- Na4CdHgSn2Se8 in P-42m: r²SCAN unit cell volume 410.7 Å³, number of formula units Z 1
- Sn6STe5 in P-3m1: N12 volume of the conventional unit cell (Z = 1) 360.8 Å³, volume per atom 30.06 Å³
- Ga3AlN3As in Cm: LDA cell volume (16 atoms) 211.8 Å³
- indium (In) in Im-3m: BLYP volume of the unit cell 63.94 Å³, number of atoms in the cell 2
- Hf2ZrNi3Ga3 in Amm2: PET-OMat-S (machine-learned potential) unit cell volume (Z = 2) 280.2 Å³
- chalcopyrite AGSe: OFR2 cell volume 388.6 Å³, number of formula units Z 4
- In4As3P in P-43m: AM05 volume of the conventional unit cell 224.0 Å³, number of atoms in the cell 8
- Rb2PdI6 in C2/m: r²SCAN+rVV10 cell volume 770.6 Å³, number of atoms in the cell 18
- Hf3B2N in P-3m1: PET-OMat-S (machine-learned potential) conventional cell volume (6 atoms) 79.39 Å³, volume per atom 13.23 Å³
- NiSn2P3 in Cm: PBEsol volume of the unit cell (Z = 4) 515.2 Å³
- LiMn2O2F3 in Cmcm: PBE+U unit cell volume (32 atoms) 393.3 Å³
- AlHfZn in I4mm: PBEsol conventional cell volume 100.1 Å³, number of atoms in the cell 6
- CaNb2O4 in Pbcm: r²SCAN volume of the unit cell 351.7 Å³, number of formula units Z 4, volume per atom 12.56 Å³
- Si6H18F2N2Pd in C2/m: r²SCAN+rVV10+SOC volume of the unit cell 662.6 Å³, number of formula units Z 2
- Sc3IrRhCu in C2/m: SevenNet-0 (machine-learned potential) cell volume V 412.6 Å³, number of formula units Z 4
- HoZrO3 in Pnma: r²SCAN unit cell volume 252.2 Å³, number of atoms in the cell 20